Calculated properties

1. orthorhombic FeLuO3 [Pnma]: r²SCAN+U electron effective mass along [100] 2.4 m_e, electron effective mass along c 5.1 m_e, electron mass parallel to the b-axis 7.3 m_e
2. spinel magnesium orthosilicate, (110)-plane biaxial strain: +3%, cell clamped out of plane: DFT-r2SCAN minimum optical phonon frequency ω_min at the Γ point (imaginary modes negative) 175.9 cm⁻¹, mean high-frequency relative permittivity 2.932, long-wavelength refractive index n∞ averaged over polarisation directions 1.712 [observed: unstrained Mg2SiO4 (forsterite): refractive index = 1.67 (at 589 nm, single value for birefringent crystal)]
3. orthorhombic C4TiW3 [Cmmm]: DFT-r2SCAN mean density of states in a window of roughly ±0.2 eV centred on EF 0.416 states/eV per atom
4. orthorhombic Si5Te2Ti10 [Ccce]: DFT-r2SCAN volume 16.5 Å^3/atom
5. orthorhombic Hf2Ni3Si4 [Cmce]: DFT-r2SCAN Vzz(Hf) -16.2 ×10²¹ V/m², asymmetry parameter of the electric field gradient at Hf 0.97, magnitude of the Hf quadrupole coupling constant 1323 MHz, highest nuclear quadrupole resonance frequency of hafnium 255 MHz
6. orthorhombic GeSe2Sr [Pmc21]: r²SCAN and r²SCAN+rVV10 largest electro-optic tensor element rij 5.78 pm/V, (n³r)_max 177 pm/V, maximum n³r/ε with ε along the applied field 7.62 pm/V
7. monoclinic CuO5Ti2 [C2/c], (100) slab, O-terminated, with Ti beneath, from the bulk band edges: DFT-HSE06 conduction band minimum below the vacuum level 3.93 eV
8. trigonal ordered Ba0.5Sr0.5ZnOTe [P3m1], holes in the valence band: r²SCAN with spin–orbit coupling max. power factor/τ (T = 300 K) 5.2 ×10¹⁰ W/(m K² s), max. power factor/τ (T = 600 K) 12 ×10¹⁰ W/(m K² s), max. power factor/τ (T = 900 K) 18 ×10¹⁰ W/(m K² s)
9. tetragonal F6In2MoNa [I4/mmm]: DFT-PBEsol volume 15.7 Å^3/atom
10. Ca3Al3NbSi2O14 [P321], Ti on Al's site: r²SCAN with HSE06 band edges (1+/0) thermodynamic transition level above the valence band edge 4.45 eV, (1+/0) thermodynamic transition level below the conduction band edge 1.14 eV, (0/1−) thermodynamic transition level above the valence band edge 4.87 eV
11. tetragonal Al2AuNi [P4/mmm]: DFT-r2SCAN reflectivity at 450 nm 65 %, reflectivity at 550 nm 62 %, reflectivity at 633 nm 63 %, reflectivity at 650 nm 63 %
12. orthorhombic ordered ZrSe1.5S0.5 [Pmn21]: r²SCAN+rVV10 vibrational Helmholtz free energy at 50 K 30 meV/atom, vibrational Helmholtz free energy at 100 K 26 meV/atom, vibrational Helmholtz free energy at 200 K 6 meV/atom, vibrational Helmholtz free energy at 298 K -24 meV/atom, vibrational Helmholtz free energy at 600 K -160 meV/atom, vibrational Helmholtz free energy at 1000 K -401 meV/atom
13. LiNiMnO4 [Imma], temperature: 300, grain: 20, mass of: Mn, mass: 120.0: Boltzmann equation in r²SCAN+U, with Mn's mass set to 120 average phonon linewidth-to-frequency ratio at 300 K from the r2SCAN+U Boltzmann transport equation with the mass of one element modified 0.91 %, coherence fraction κC/κL at 300 K (r2SCAN+U, BTE, one element's mass changed) 1.54 %, τ_4ph⁻¹/τ_tot⁻¹ of heat-carrying modes (300 K, BTE, r²SCAN+U, modified mass for one element) 2.1 %, mean free path Λ50 at which the normalised cumulative κ_lat reaches 0.5 (r²SCAN+U BTE, one element's mass modified, T = 300 K) 72.1 nm
14. RbCu2I2Br [P21/m]: r²SCAN+rVV10 energy above hull (E_hull) 24 meV/atom, cohesion energy 3.01 eV per atom, crystal density 4.93 g/cm³, formation energy per atom including spin-orbit coupling -0.756 eV per atom
15. orthorhombic GeMnZr [Pnma]: DFT-r2SCAN volume 17.1 Å^3/atom
16. tetragonal PtRu2Ti3 [P4/mmm]: DFT-r2SCAN Vzz(Ru) -0.54 ×10²¹ V/m², asymmetry parameter of the electric field gradient at Ru 0.00, magnitude of the Ru quadrupole coupling constant 6.06 MHz, highest nuclear quadrupole resonance frequency of ruthenium 1.82 MHz
17. MgCo2In [Fm-3m]: DFT (LDA) minimum optical phonon frequency ω_min at the Γ point (imaginary modes negative) 183.5 cm⁻¹
18. orthorhombic Ga8Ir3Tm3 [Immm]: DFT-r2SCAN ε2 at 0.5 eV excluding the intraband (Drude) term 59, ε2 at 0.75 eV excluding the intraband (Drude) term 32, ε2 at 1 eV excluding the intraband (Drude) term 34, ε2 at 1.25 eV excluding the intraband (Drude) term 26, ε2 at 1.5 eV excluding the intraband (Drude) term 19, ε2 at 2 eV excluding the intraband (Drude) term 19
19. monoclinic Cl2Hg2O2Sr [P21/c], lanthanum-for-mercury substitution, 4e site (0.4, 0.67, 0.37), in equilibrium with the decomposition products of the host: r²SCAN with HSE06 band edges (remark: further charges may be stable) energy of defect formation with the Fermi level at the gap centre 0.13 eV
20. ZrSi2 (010) (Cmcm) on a MgRh2O4 (100) (Fd-3m) substrate: r²SCAN+rVV10 minimum atom–atom distance between film and substrate 1.75 Å
21. ZnNiO2 [R-3m], neutral Ni vacancy, Ni-rich: r²SCAN+U E_form 3.52 eV
22. hexagonal GeYZn [P63/mmc]: DFT-r2SCAN C11 185 GPa, C12 52.3 GPa, C13 49.8 GPa, C33 114 GPa, C44 69.6 GPa
23. orthorhombic GePd4 [Cmmm], (001) slab, terminated by a half-occupied layer of Pd, with Pd2Ge beneath: DFT-r2SCAN E_surf 1.51 J m⁻²
24. hexagonal LaPdRhSn [P-6m2]: DFT-r2SCAN free-carrier plasma frequency 4.50 eV, vF,rms 5.85 ×10⁵ m/s, ρλ 15.3 ×10⁻¹⁶ Ω m², lowest Drude plasma frequency 3.02 eV, ħω_p (max) 5.08 eV, ρ0λ along the best axis 12.3 ×10⁻¹⁶ Ω m²